Task: estimate the r²SCAN+U result for the (0 1 0) face of C4AF in Pmc2$_1$, no. 26 (on: anion).
Answer: energy of adsorption E$_{ad}$ of H bound to an anion -1.37 eV